crystal  space group  system  method  energy required to interchange two atoms on nearby lattice sites [eV]
Y3ScCu4  P4/mmm  Sc–Y exchange defect, charge: 0  r²SCAN  0.03
double perovskite Ca2FeWO6  -  Ca–Fe exchange defect, charge: 0  r²SCAN+U  1.26